[r²SCAN] Pt2 Se4 Th1 [P4/mnc]: cell volume (Z = 2) = 333.8 Å³
[GGA-PBEsol] Cu4 S4 Zr1 [I-42m]: cell volume = 322.2 Å³, number of formula units Z = 2, volume per atom = 17.90 Å³
[CHGNet 0.3.0+D3(BJ) (machine-learned potential)] Al1 As4 In3 [R3m]: cell volume (hexagonal axes, 24 atoms) = 639.8 Å³
[GGA-PBEsol] Al2 In1 N5 Sc2 [Imm2]: cell volume = 256.4 Å³, number of formula units Z = 2